r²SCAN+D3(BJ) gives ZrSnPtSe3Te3 in Cm a shortest bond length from Pt to its first coordination sphere of 2.525 Å and a maximum distance from Pt to its first-shell neighbors of 2.677 Å.